DFT results

1. Li2GeWTe6 [R3]: PET-MAD-S 1.6 (machine-learned potential) volume of the conventional unit cell (hexagonal axes) 796.6 Å³, number of formula units Z 3
2. CoRh2Zn [P4/mmm]: DFT (r2SCAN) volume of the conventional unit cell 52.76 Å³, number of atoms in the cell 4
3. Ca2GeO4 [P-3m1]: DFT (r2SCAN) volume of the conventional unit cell 204.3 Å³, number of formula units Z 2, volume per atom 14.59 Å³
4. Sr2SnNbO6 [P4/mmm]: DFT-PBEsol volume of the conventional unit cell 134.0 Å³, number of atoms in the cell 10
5. GeBi3SbS7 [P3m1]: DFT (LDA) volume of the conventional unit cell 277.0 Å³, number of formula units Z 1
6. LuOBr [P4/nmm]: HSE06+D3 volume of the conventional unit cell (6 atoms) 112.8 Å³, volume per atom 18.80 Å³
7. ZnZrN [P3]: DFT (r2SCAN) volume of the conventional unit cell 940.3 Å³, number of atoms in the cell 72
8. In2GaS4 [Fd-3m]: DFT (r2SCAN) volume of the conventional unit cell 1243 Å³, number of formula units Z 8, volume per atom 22.20 Å³
9. MgTiAu4 [P4/mmm]: PET-OMAD-S (machine-learned potential) volume of the conventional unit cell 100.3 Å³, number of atoms in the cell 6, volume per atom 16.72 Å³
10. FeOBr [Pmmn]: r2SCAN+rVV10 volume of the conventional unit cell 106.6 Å³, number of formula units Z 2
11. NaLi7O4 [Imm2]: hybrid DFT (HSE06) volume of the conventional unit cell 241.6 Å³, number of formula units Z 2
12. zinc-blende InP [F-43m]: SevenNet-l3i5 (machine-learned potential) volume of the conventional unit cell (Z = 4) 211.2 Å³, volume per atom 26.39 Å³
13. RbPt3In5Ga [R-3m]: r2SCAN+rVV10 volume of the conventional unit cell (hexagonal axes, 60 atoms) 1511 Å³
14. Zn16Ge15BiSb31Po [P1]: HSEsol volume of the conventional unit cell (Z = 1) 1812 Å³
15. MgTaN2 [P63/mmc]: DFT (r2SCAN) volume of the conventional unit cell (8 atoms) 82.64 Å³
16. Ni2TaAl [Fm-3m]: B3LYP volume of the conventional unit cell 215.0 Å³, number of atoms in the cell 16, volume per atom 13.44 Å³